Q: What does GGA-PBEsol give for FePd3Co3Al [P-4m2]?
A: The conventional cell volume (Z = 1) is 100.9 Å³ and the volume per atom is 12.62 Å³.

Q: What does r²SCAN give for NbNi4As2 [P42/mnm]?
A: The volume of the conventional unit cell (14 atoms) is 177.7 Å³.

Q: What does GGA-PBEsol give for rock-salt RbF [Fm-3m]?
A: The cell volume is 176.4 Å³ and the number of formula units Z is 4.

Task: estimate the LAK result for Heusler MgNi2In [Fm-3m].
Answer: cell volume (16 atoms) 239.1 Å³

Q: What does MS0 give for W3Mo3Ni2 [P4mm]?
A: The volume of the conventional unit cell is 113.9 Å³ and the number of formula units Z is 1.

Task: estimate the MACE-MPA-0+D3(BJ) (machine-learned potential) result for GeIBr2 [C2/m].
Answer: unit cell volume 617.0 Å³ and number of atoms in the cell 16

Q: What does r²SCAN+U give for PtTi4O10 [P42/mnm]?
A: The unit cell volume is 316.8 Å³ and the number of atoms in the cell is 30.

Q: What does vdW-DF3-opt2 give for Zr2TaTe6 [C2/m]?
A: The unit cell volume (Z = 2) is 511.2 Å³.

Q: What does r²SCAN give for Ta5Nb [P-3m1]?
A: The volume of the unit cell (6 atoms) is 108.5 Å³.

Task: estimate the r²SCAN result for PuAl [P4/mmm].
Answer: cell volume (2 atoms) 43.68 Å³

Task: estimate the SCAN result for Sr4TeS3 [Pm-3m].
Answer: volume of the conventional unit cell 242.0 Å³ and number of atoms in the cell 8

Q: What does GGA-PBE give for CsInS2 [I4/mcm]?
A: The cell volume (Z = 4) is 509.6 Å³.

Q: What does r²SCAN give for CrRh3 [Pm-3m]?
A: The volume of the conventional unit cell is 54.20 Å³ and the number of formula units Z is 1.

Task: estimate the r²SCAN result for ScHfAu4Si2 [Amm2].
Answer: volume of the unit cell (16 atoms) 278.9 Å³

Task: estimate the r²SCAN result for WMoGe4 [C2/m].
Answer: cell volume 180.6 Å³, number of formula units Z 2 and volume per atom 15.05 Å³

Q: What does GGA-PBEsol give for Cr3Cu [Cmmm]?
A: The unit-cell volume is 89.83 Å³ and the number of formula units Z is 2.

Q: What does GFN1-xTB (tight binding) give for Sn4Ge3Si3 [Imm2]?
A: The cell volume is 534.0 Å³, the number of formula units Z is 2 and the volume per atom is 26.70 Å³.

Q: What does PET-OMat-S (machine-learned potential) give for Sn2SbVO6 [Amm2]?
A: The volume of the unit cell is 359.9 Å³ and the number of formula units Z is 2.

Q: What does r²SCAN+rVV10 give for ZnMnCrTe3 [P3m1]?
A: The unit cell volume (78 atoms) is 1956 Å³.

Task: estimate the EAM (force field) result for TaMo3 [Fm-3m].
Answer: cell volume V (16 atoms) 257.5 Å³

Task: estimate the r²SCAN result for CaZrGeO5 [P-1].
Answer: unit-cell volume (Z = 2) 212.8 Å³

Task: estimate the r²SCAN result for Ga3AlAs2Bi2 [Pmm2].
Answer: unit cell volume 217.5 Å³ and number of formula units Z 1

Task: estimate the SevenNet-l3i5 (machine-learned potential) result for Cs2Ga2BiAsO [Cm].
Answer: conventional cell volume 442.3 Å³ and number of formula units Z 2

Q: What does LDA give for SiGe [Imm2]?
A: The unit-cell volume is 250.7 Å³ and the number of formula units Z is 6.